First-principles data

formula & theory & work of separation [J/m²] & shortest distance across [Å] & interface dipole [eV] \\
\hline
film of Li2O (111) on PbO (100) & r2SCAN+rVV10 & 0.29 & 2.91 & -0.28 \\